First-principles data

With r2SCAN + SOC, we obtain for HgGaSbTe (R3m) (remark: The undoped crystal's own electrons and holes change the coefficient by 10 μV/K or more up to 10¹⁸ per cm³ at 300 K, up to 10¹⁹ at 600 K and up to 10²⁰ at 900 K, and the second set's often at heavier doping and lower temperature too. Those values, of which some even have their sign reversed, hang on the gap, and on giving electrons and holes the same relaxation time. r2SCAN can close a real gap. HSE06 gives these bands a gap of 0.01 eV) an undoped electrical conductivity over relaxation time along the a axis at 300 K of 0.54 ×10¹⁸ per Ω m s, an undoped electrical conductivity over relaxation time along the a axis at 600 K of 1.7 ×10¹⁸ per Ω m s, an undoped electrical conductivity over relaxation time along the a axis at 900 K of 3.7 ×10¹⁸ per Ω m s, a conductivity-to-relaxation-time ratio (undoped, c direction, 300 K) of 0.18 ×10¹⁸ per Ω m s, a conductivity-to-relaxation-time ratio (undoped, c direction, 600 K) of 0.57 ×10¹⁸ per Ω m s and a conductivity-to-relaxation-time ratio (undoped, c direction, 900 K) of 1.2 ×10¹⁸ per Ω m s.
With r2SCAN + SOC, we obtain for Cu2ZrTe3 (C2/m) (remark: The undoped crystal's own electrons and holes change the coefficient by 10 μV/K or more up to 10¹⁹ per cm³ at 300 K, up to 10²⁰ at 600 K and up to 10²⁰ at 900 K, and the second set's often at heavier doping and lower temperature too. Those values, of which some even have their sign reversed, hang on the overlap, and on giving electrons and holes the same relaxation time. r2SCAN can close a real gap. HSE06 gives these bands a gap of 0.19 eV) an undoped electrical conductivity over relaxation time at 300 K of 4.0 ×10¹⁸ per Ω m s, an undoped electrical conductivity over relaxation time at 600 K of 6.8 ×10¹⁸ per Ω m s and an undoped electrical conductivity over relaxation time at 900 K of 9.8 ×10¹⁸ per Ω m s.
Calculations on NiP (Pbca) with HSE06 + SOC yield an undoped electrical conductivity over relaxation time along the a axis at 300 K of 150 ×10¹⁸ per Ω m s, an undoped electrical conductivity over relaxation time along the a axis at 600 K of 150 ×10¹⁸ per Ω m s, an undoped electrical conductivity over relaxation time along the a axis at 900 K of 150 ×10¹⁸ per Ω m s, an intrinsic b-axis conductivity per unit relaxation time (σ_b/τ) at T = 300 K of 180 ×10¹⁸ per Ω m s, an intrinsic b-axis conductivity per unit relaxation time (σ_b/τ) at T = 600 K of 190 ×10¹⁸ per Ω m s and an intrinsic b-axis conductivity per unit relaxation time (σ_b/τ) at T = 900 K of 200 ×10¹⁸ per Ω m s.
With HSE06 + SOC, we obtain for Nb2 Ni1 Ru1 Sn2 (I-42d) an undoped electrical conductivity over relaxation time along the a axis at 300 K of 2.4e-05 ×10¹⁸ per Ω m s, an undoped electrical conductivity over relaxation time along the a axis at 600 K of 0.021 ×10¹⁸ per Ω m s, an undoped electrical conductivity over relaxation time along the a axis at 900 K of 0.31 ×10¹⁸ per Ω m s, a conductivity-to-relaxation-time ratio (undoped, c direction, 300 K) of 1.3e-05 ×10¹⁸ per Ω m s, a conductivity-to-relaxation-time ratio (undoped, c direction, 600 K) of 0.011 ×10¹⁸ per Ω m s and a conductivity-to-relaxation-time ratio (undoped, c direction, 900 K) of 0.14 ×10¹⁸ per Ω m s.